Calculated properties

* ZrPd6Pt2 in P42/mnm: r²SCAN D(EF) with spin-orbit interaction 0.97 per eV per atom
* Pd4SbTe in Cmc21: r²SCAN D(EF) with spin-orbit interaction 0.36 per eV per atom
* Co2Pd9Pt in P4/mmm, #123: r²SCAN D(EF) with spin-orbit interaction 1.01 per eV per atom
* MgRh6Bi4 in P-6m2, #187: r²SCAN D(EF) with spin-orbit interaction 0.54 per eV per atom
* IrBe5 in F-43m, #216: r²SCAN D(EF) with spin-orbit interaction 0.31 per eV per atom, SOC-corrected cohesive energy 4.66 eV per atom
* Mg2FeIrAs2 in P-1, #2: r²SCAN D(EF) with spin-orbit interaction 0.43 per eV per atom
* Y3IrAgAuIn3 in P-6: r²SCAN D(EF) with spin-orbit interaction 0.47 per eV per atom
* Pd3Pt4Cu in C2/m, #12: r²SCAN D(EF) with spin-orbit interaction 1.26 per eV per atom
* HfAgAuZn in F-43m, #216: r²SCAN D(EF) with spin-orbit interaction 0.40 per eV per atom
* Zr5Ta in Cm, #8: r²SCAN D(EF) with spin-orbit interaction 0.97 per eV per atom, SOC-corrected cohesive energy 5.80 eV per atom
* TaVMn2 in Pmma, #51: r²SCAN D(EF) with spin-orbit interaction 0.52 per eV per atom, SOC-corrected cohesive energy 4.75 eV per atom
* Ba2In3Ga4Sn in P-4m2, #115: r²SCAN D(EF) with spin-orbit interaction 0.28 per eV per atom
* Ca3PdIn3Sn2 in P-62m, #189: r²SCAN D(EF) with spin-orbit interaction 0.27 per eV per atom
* AgAu2GeS4 in I222, #23: r2SCAN+rVV10 D(EF) with spin-orbit interaction 0.63 per eV per atom
* La4IrSi3 in Pmm2, #25: r²SCAN D(EF) with spin-orbit interaction 0.72 per eV per atom, SOC-corrected cohesive energy 5.27 eV per atom
* ZrFePt2 in P4/mmm, #123: r²SCAN D(EF) with spin-orbit interaction 0.38 per eV per atom, SOC-corrected cohesive energy 5.88 eV per atom